| formula | space group | theory | formation energy from the elements [eV per atom] |
|---|---|---|---|
| monoclinic Au₅RhZr₆ | C2/m | r²SCAN | -0.6 |
| tetragonal RbK₅OTe₂ | I4mm | GGA-PBEsol | -1.0 |
| triclinic Cu₂AsO₄ | P1̄ | r2SCAN+U | -1.1 |
| rhombohedral In₄CdP₄Se | R3m | r²SCAN | -0.4 |
| orthorhombic Co₅CrTi₆ | Cmmm | r²SCAN | -0.3 |
| monoclinic LaRbSiTe₄ | P2₁/m | r2SCAN+rVV10 | -1.1 |
| monoclinic CmS₂ | P2₁/c | r²SCAN | -1.9 |
| Rh5SnGe | P4/mmm | r²SCAN | -0.3 |